{"formula": "cubic MgNi2Al", "sg": "Fm-3m", "xc": "DFT (r2SCAN)", "plasma frequency [eV]": 6.92, "rms Fermi velocity [×10⁵ m/s]": 6.59, "resistivity times mean free path [×10⁻¹⁶ Ω m²]": 6.99}